Simulation summary

We ran LDA on the (100) facet of Ga4GeSb2Te (#121) (6.0 Å slab) and found that its conduction band minimum below the vacuum level is 4.52 eV.
We ran r²SCAN on the (01-11) facet of Cs2HfF6 (#164) (terminated by 2 F over F, from the bulk band edges) and found that its conduction band minimum below the vacuum level is 0.83 eV.